Simulation summary

Formula & Symmetry & Case & Functional & Result \\
\hline
2H-WSe₂ & - & W vacancy (VW), at the allowed chemical potentials that minimize its formation energy & r2SCAN+rVV10 with HSE06 band edges & formation energy in the +2 charge state with the Fermi level at the valence band maximum 4.33 eV; formation energy in the +1 charge state with the Fermi level at the valence band maximum 3.69 eV; formation energy in the 0 charge state with the Fermi level at the valence band maximum 3.67 eV; formation energy in the -1 charge state with the Fermi level at the valence band maximum 4.18 eV; formation energy in the -2 charge state with the Fermi level at the valence band maximum 5.10 eV; formation energy in the -3 charge state with the Fermi level at the valence band maximum 6.58 eV \\
cubic BAs(110) covered by cubic AgBr(110) & - & - & r2SCAN+rVV10 with HSE06 band edges & Ev(film) - Ev(substrate) -1.29 eV; Ec(film) - Ec(substrate) -1.10 eV \\
monoclinic CePuCl₅ & P2₁/m & - & r2SCAN+rVV10 & minimum Ce–Cl interatomic distance 2.82 angstrom; minimum Pu–Cl interatomic distance 2.86 angstrom \\
monoclinic SrFe₂F₆ & C2/m & - & HSE06 hybrid DFT & calculated VBM–CBM gap 3.42 eV \\